DFT results

face-centered cubic Ag by r²SCAN => volume of the unit cell (4 atoms) 69.15 Å³
monoclinic Be2H5Li (P21) by GGA-PBE => unit-cell volume (16 atoms) 132.6 Å³
cubic MnNbRu2 (Fm-3m) by GGA-PBE => unit cell volume (Z = 4) 237.6 Å³
BiTaO4 (Cmmm) by GGA-PBE => cell volume 174.5 Å³, number of atoms in the cell 12, volume per atom 14.54 Å³
Mg4Rh7As6 (Im-3m) by r²SCAN => cell volume V (34 atoms) 528.4 Å³
tetragonal La2O6RuSc (P4/mmm) by GGA-PBEsol => unit-cell volume (Z = 1) 125.3 Å³, volume per atom 12.53 Å³
tetragonal Co3Cs5O8 (I-4) by r2SCAN+U => unit-cell volume (32 atoms) 677.8 Å³
monoclinic Cd2F2O2 (P21/c) by r²SCAN => cell volume V (12 atoms) 155.2 Å³, volume per atom 12.93 Å³
hexagonal SiSn2Ti3Zr3 (P-62m) by GGA-PBEsol => conventional cell volume (9 atoms) 173.4 Å³, volume per atom 19.27 Å³
rhombohedral Al2AsGa3P4 (R3m) by SevenNet-l3i5 (machine-learned potential) => volume of the conventional unit cell (hexagonal axes) 638.5 Å³, number of formula units Z 3
CsNbO3 (Amm2) by r2SCAN+rVV10 => volume of the conventional unit cell 169.1 Å³, number of formula units Z 2
tetragonal AsCu3Se4 (I-42m) by r²SCAN => cell volume V (16 atoms) 342.6 Å³, volume per atom 21.41 Å³